DFT results

formula  space group  case  functional  result
cubic K3Sb  Fm-3m  Sb vacancy  r²SCAN+rVV10 with HSE06 band edges  zero-phonon transition energy for electron capture by the q = +2 defect 0.78 eV; Franck–Condon shift for electron capture at charge +2 0.29 eV; ⟨ħω⟩ (e⁻ capture, initial q = +2) 14 meV; lower limit on the Huang–Rhys factor for electron capture by a center of charge +2 20.8; classical electron capture barrier for charge state +2 0.20 eV; PL band maximum ħω_max for radiative capture of a CBM electron in charge state +2 0.49 eV
YMn2Ga2C  P4/mmm  ε = -3% along [100], all other strain components zero  GGA-PBEsol  wavenumber of the lowest-lying optical phonon at the Brillouin zone centre (negative if imaginary) 142.8 1/cm